Calculated properties

At the r2SCAN meta-GGA level, LaMn$_{2}$Pt$_{3}$ in P6/mmm shows a Mn spin moment magnitude (with SOC) of 3.89 μ_B, a Pt spin moment magnitude (with SOC) of 0.25 μ_B and a net spin moment with SOC of 8.36 μB per formula unit.